DFT results

Task: estimate the r²SCAN result for the copper aluminum silicide Cu9Al3Si (#215).
Answer: unit-cell volume (52 atoms) 637.5 Å³

Q: What does optB88-vdW give for zinc-blende BP (F-43m)?
A: The conventional cell volume is 96.28 Å³ and the number of formula units Z is 4.

Task: estimate the PBEsol result for intermetallic Ta8MoGa2Sn (#66).
Answer: unit cell volume (48 atoms) 820.8 Å³ and volume per atom 17.10 Å³

Q: What does PET-OMAD-S (machine-learned potential) give for MgAg2 (C2/m)?
A: The volume of the unit cell (Z = 4) is 208.5 Å³.